formula & symmetry & case & theory & remark & result \\
\hline
CaHfO$_7$Ti$_2$ & #2 & hydrogen interstitial (H$_{\mathrm{i}}$) & r²SCAN with HSE06 band edges & further charges may be stable & transition level above valence band (+1/-1) 3.85 eV; transition level below conduction band (+1/-1) 0.78 eV \\
YScO$_3$ (yttrium scandate) & #73 & scandium interstitial (Sc$_{\mathrm{i}}$) & r²SCAN with HSE06 band edges & - & transition level above valence band (+3/+2) 4.01 eV; transition level below conduction band (+3/+2) 1.61 eV; transition level above valence band (+2/+1) 4.51 eV; transition level below conduction band (+2/+1) 1.11 eV; transition level above valence band (+1/0) 4.58 eV \\
Al$_7$BN$_8$ & #8 & nitrogen interstitial (N$_{\mathrm{i}}$) & HSE06 & - & transition level above valence band (+3/+2) 0.59 eV; transition level below conduction band (+3/+2) 4.46 eV; transition level above valence band (0/-1) 2.55 eV; transition level below conduction band (0/-1) 2.51 eV; transition level above valence band (-1/-3) 3.53 eV; transition level below conduction band (-1/-3) 1.53 eV \\
YBiO4 & P2/c & Mg on Y's site & DD-RSH-CAM & further charges may be stable & transition level above valence band (+3/+2) 1.74 eV; transition level below conduction band (+3/+2) 1.30 eV; transition level above valence band (+2/-1) 1.75 eV; transition level below conduction band (+2/-1) 1.29 eV \\
YAlF6 & Fm-3m & Ti on Al's site & HSE06 & - & transition level above valence band (+1/0) 5.12 eV; transition level below conduction band (+1/0) 4.44 eV; transition level above valence band (0/-1) 8.40 eV; transition level below conduction band (0/-1) 1.16 eV \\
rock-salt yttrium nitride & - & lithium interstitial (Li$_{\mathrm{i}}$) & r²SCAN with HSE06 band edges & - & transition level above valence band (+1/0) 1.10 eV; transition level below conduction band (+1/0) 0.00 eV \\
CaO (calcium oxide) & - & oxygen-site nitrogen (NO) & r²SCAN with HSE06 band edges & - & transition level above valence band (+1/0) 1.06 eV; transition level below conduction band (+1/0) 4.25 eV; transition level above valence band (0/-1) 2.46 eV; transition level below conduction band (0/-1) 2.86 eV \\
kieserite (MgSO$_4$·H$_2$O) & - & oxygen-site fluorine (FO), 4e site (0, 0.88, 0.25) & DD-RSH-CAM & - & transition level above valence band (+1/-1) 5.98 eV; transition level below conduction band (+1/-1) 4.81 eV \\